{"formula": "Hg (hR1, R-3m, 3 atoms per cell, hexagonal axes)", "source": "lab-measured", "unit cell volume [Å³]": 70.28}
{"formula": "FeTiO3 (ilmenite, R-3, hexagonal axes, 30 atoms per cell)", "source": "lab-measured", "unit cell volume [Å³]": 314.2}
{"formula": "TiN (Fm-3m, Z = 4)", "source": "lab-measured", "unit cell volume [Å³]": 75.69}
{"formula": "FeTiO3 (ilmenite, R-3, hexagonal axes, Z = 6, natural terrestrial crystal, near stoichiometric, X-ray diffraction)", "source": "lab-measured", "unit cell volume [Å³]": 315.5}